Simulation summary

Li2AuGe (space group #216) was studied in r2SCAN+SOC, where its unit cell volume (16 atoms) equals 233.7 Å³.
Within r2SCAN, RbY3S4 (space group R-3m) is found to have a unit cell volume (hexagonal axes) of 577.0 Å³, a number of formula units Z of 3 and a volume per atom of 24.04 Å³.
InGaO3 (space group #194) was studied in r2SCAN, where its unit cell volume (Z = 2) equals 115.0 Å³ and its volume per atom equals 11.50 Å³.
Within MACE-MPA-0 (machine-learned potential), RuAl2 (space group Fm-3m) is found to have a unit cell volume (12 atoms) of 202.7 Å³.
Within LDA, Ru2PtAgAl4 (space group #166) is found to have a unit cell volume (hexagonal axes, Z = 3) of 327.6 Å³ and a volume per atom of 13.65 Å³.
Within r2SCAN, Na2Zr2Sb2O (space group #139) is found to have a unit cell volume of 324.0 Å³ and a number of formula units Z of 2.
Within PBE, barium metaphosphate (space group #162) is found to have a unit cell volume of 108.8 Å³ and a number of formula units Z of 1.
Mo3SnS8 (space group P-6m2) was studied in rev-vdW-DF2, where its unit cell volume equals 227.6 Å³, its number of formula units Z equals 1 and its volume per atom equals 18.97 Å³.
Within r2SCAN+rVV10, SrPbWO6 (space group #149) is found to have a unit cell volume (Z = 1) of 134.3 Å³.
Within r2SCAN, MnAs2O6 (space group #162) is found to have a unit cell volume (Z = 1) of 93.96 Å³.
Within r2SCAN, K2BaNpO5 (space group #71) is found to have a unit cell volume (Z = 2) of 327.4 Å³.
Within PET-OMat-S (machine-learned potential), V9MoW (space group Cm) is found to have a unit cell volume of 305.4 Å³, a number of atoms in the cell of 22 and a volume per atom of 13.88 Å³.
Within HSE06, NbGa (space group #63) is found to have a unit cell volume of 131.2 Å³ and a number of atoms in the cell of 8.
Within HSE06, K2Sb2STe2Se (space group #1) is found to have a unit cell volume of 299.8 Å³ and a number of atoms in the cell of 8.
TiW2TaCo8 (space group P3m1) was studied in PBEsol, where its unit cell volume (12 atoms) equals 141.3 Å³.
In3AlSb4 (space group #38) was studied in PET-OMAD-S (machine-learned potential), where its unit cell volume (16 atoms) equals 529.3 Å³.